First-principles data

At the GGA-PBEsol level, VSi (P2₁3, #198) shows a volume of the unit cell of 103.4 Å³ and a number of formula units Z of 4.
At the r²SCAN level, Co₂NaGe₂ (I4/mmm, #139) shows a volume of the unit cell of 154.4 Å³, a number of atoms in the cell of 10 and a volume per atom of 15.44 Å³.
At the MACE-MPA-0 (machine-learned potential) level, Ta8Ge3C (P422) shows a unit-cell volume of 192.1 Å³, a number of atoms in the cell of 12 and a volume per atom of 16.01 Å³.
According to GGA-PBE, D022 titanium trialuminide has a conventional cell volume of 127.4 Å³, a number of formula units Z of 2 and a volume per atom of 15.93 Å³.
At the HISS level, Mn₂C (P6₃/mmc, #194) shows a conventional cell volume (6 atoms) of 49.99 Å³ and a volume per atom of 8.331 Å³.
At the r2SCAN-L level, Au₂TiNb₂ (I4/mmm, #139) shows a cell volume V (Z = 2) of 176.3 Å³ and a volume per atom of 17.63 Å³.
According to PET-OMAD-S (machine-learned potential), cadmium diarsenide (Pna2₁, #33) has a unit cell volume of 324.7 Å³ and a number of atoms in the cell of 12.
At the GGA-PBEsol level, black orthorhombic caesium lead triiodide shows a unit cell volume (20 atoms) of 869.0 Å³.
At the HSE level, NbCoSi (F-43m) shows a unit cell volume of 171.9 Å³, a number of atoms in the cell of 12 and a volume per atom of 14.33 Å³.
At the GGA-PBEsol level, RhTa (Pm3̄m, #221) shows a volume of the conventional unit cell of 31.63 Å³ and a number of atoms in the cell of 2.
At the rev-vdW-DF2 level, TiTaC2 (Pmmn) shows a conventional cell volume of 85.08 Å³ and a number of formula units Z of 2.
According to PET-OMat-S (machine-learned potential), LaRu2FeO6 (R3) has a volume of the conventional unit cell (hexagonal axes, Z = 3) of 356.1 Å³.
According to rVV10, WHfSSe₃ (P3m1, #156) has a volume of the unit cell (Z = 1) of 135.9 Å³.
According to TPSS, GaCo₂Al (Fm3̄m, #225) has a volume of the conventional unit cell of 183.0 Å³ and a number of formula units Z of 4.
At the GGA-PBE level, Pd₂CaGe₂ (I4/mmm, #139) shows a unit cell volume of 193.0 Å³, a number of atoms in the cell of 10 and a volume per atom of 19.30 Å³.
At the AM05 level, KRb₂CsH₄ (Cmmm, #65) shows a unit cell volume of 440.9 Å³ and a number of formula units Z of 2.
According to r2SCAN+rVV10, Al₂Mg (P4/nmm, #129) has a cell volume (6 atoms) of 107.0 Å³.
According to PET-OMat-S (machine-learned potential), Al₅Ag (Pmmm, #47) has a volume of the conventional unit cell of 100.2 Å³ and a number of formula units Z of 1.
At the HSE level, Hf₂CTe (R3m, #160) shows a conventional cell volume (hexagonal axes, Z = 3) of 209.0 Å³ and a volume per atom of 17.42 Å³.
According to r2SCAN+rVV10, MnCrSb (F4̄3m, #216) has a volume of the unit cell of 238.8 Å³, a number of atoms in the cell of 12 and a volume per atom of 19.90 Å³.
At the r²SCAN level, RuScSr₂O₆ (I4/m, #87) shows a volume of the unit cell (20 atoms) of 253.2 Å³ and a volume per atom of 12.66 Å³.
At the r2SCAN+U level, Na3Sr2UO6 (C2/m) shows a cell volume V (24 atoms) of 367.0 Å³ and a volume per atom of 15.29 Å³.
According to LDA, KC (I4₁/acd, #142) has a unit-cell volume of 774.9 Å³ and a number of formula units Z of 16.
At the r2SCAN+rVV10 level, potassium calcium triiodide (Cmcm, #63) shows a cell volume V of 786.6 Å³, a number of formula units Z of 4 and a volume per atom of 39.33 Å³.